First-principles data

We ran r2SCAN+rVV10 on triclinic Ag2MnSe3S (space group P1, No. 1) and found that its largest local moment is 4.11 μB, its magnetisation μ0M is 0.03 T, its absolute DOS spin polarization at EF is 2 % and its energy gain of the FM state over the most stable alternative spin configuration is -191 meV per magnetic atom.

We ran r2SCAN+U on rhombohedral SrBiMnFeO6 (space group R3, No. 146) and found that its largest local moment is 3.93 μB, its magnetisation μ0M is 0.80 T and its energy gain of the FM state over the most stable alternative spin configuration is 7 meV per magnetic atom.

We ran r2SCAN+rVV10 on monoclinic MgV2Se4 (space group C2/m, No. 12) and found that its largest local moment is 1.87 μB, its magnetisation μ0M is 0.33 T and its energy gain of the FM state over the most stable alternative spin configuration is 5 meV per magnetic atom.

We ran r2SCAN+U on MnP2O7 (space group P21) and found that its largest local moment is 2.58 μB, its magnetisation μ0M is 0.00 T and its energy gain of the FM state over the most stable alternative spin configuration is -2 meV per magnetic atom.

When monoclinic trinickel bis(arsenate) is calculated with r2SCAN+U, the largest local moment is 1.71 μB, the magnetisation μ0M is 0.00 T and the energy gain of the FM state over the most stable alternative spin configuration is -8 meV per magnetic atom.

We ran r2SCAN meta-GGA on trigonal MgMnVO3 (space group P3m1, No. 156) and found that its largest local moment is 4.12 μB, its magnetisation μ0M is 0.00 T and its energy gain of the FM state over the most stable alternative spin configuration is -216 meV per magnetic atom.

We ran r2SCAN meta-GGA on LaGdO2 (space group R-3m) and found that its largest local moment is 6.86 μB, its magnetisation μ0M is 0.00 T, its absolute DOS spin polarization at EF is 0.00 % and its energy gain of the FM state over the most stable alternative spin configuration is -9 meV per magnetic atom.

We ran r2SCAN meta-GGA on Y2Fe3RhGe4 (space group Ibam) (remark: the magnetic order is undecided) and found that its largest local moment is 2.70 μB, its magnetisation μ0M is 0.00 T, its absolute DOS spin polarization at EF is 0.00 % and its energy gain of the FM state over the most stable alternative spin configuration is -3 meV per magnetic atom.